DFT results

- Rb3TlNp3S8 (R-3m): r2SCAN+rVV10 cohesive energy (E_coh) 4.53 eV per atom, theoretical density 5.35 g/cm³
- pyrochlore Nd2Pt2O7, (331) facet, O-terminated, with O and Nd3PtO4 beneath, from the bulk band edges: DFT (r2SCAN) (remark: 4f levels left out) conduction band minimum below the vacuum level 3.8 eV